Calculated properties

Within r²SCAN, SrP2 in P21/c is found to have a constant-volume heat capacity at 50 K of 21.6 J/(mol K), a constant-volume heat capacity at 100 K of 42.9 J/(mol K), a constant-volume heat capacity at 200 K of 61.2 J/(mol K), a constant-volume heat capacity at 298 K of 67.8 J/(mol K), a constant-volume heat capacity at 600 K of 72.9 J/(mol K) and a constant-volume heat capacity at 1000 K of 74.1 J/(mol K). LaPdCd in P-62m was studied in r²SCAN, where its convex hull distance ΔE_hull equals 0.0 meV/atom, its cohesive energy equals 3.76 eV atom⁻¹, its DOS at the Fermi level equals 0.70 per eV per atom, its γ_bare equals 4.95 mJ/(mol K²) and its theoretical density equals 8.28 g cm⁻³. Within r²SCAN+rVV10, non-crystalline Al2O3-P2O5-B2O3 (molar ratio 49:30:21) (remark: a learned potential made the glass) is found to have a phonon entropy at 300 K of 1.67 k_B per atom and a zero-point energy of 105 meV/atom. Y10Sb3Te3 in P-62m was studied in r²SCAN+rVV10, where its convex hull distance ΔE_hull equals 39 meV/atom, its cohesive energy equals 4.83 eV atom⁻¹, its DOS at the Fermi level equals 0.47 per eV per atom, its γ_bare equals 17.6 mJ/(mol K²), its theoretical density equals 6.26 g cm⁻³ and its E_form (SOC) equals -1.122 eV atom⁻¹.